Q: What does r2SCAN give for AsNbO5 (P4/n)?
A: The unit cell volume is 176.1 Å³, the number of formula units Z is 2 and the volume per atom is 12.58 Å³.

Q: What does HSE06 give for CoNiPt (P3m1)?
A: The unit-cell volume (6 atoms) is 79.45 Å³.

Q: What does r2SCAN give for HfInPdZn (F-43m)?
A: The cell volume (Z = 4) is 279.8 Å³ and the volume per atom is 17.49 Å³.

Q: What does MACE-MPA-0 (machine-learned potential) give for Ge3NaSi3 (Cmc21) (remark: doubtful: it relaxed to a cell whose proportions differ from the given one's by over 8%)?
A: The unit cell volume is 580.8 Å³ and the number of formula units Z is 4.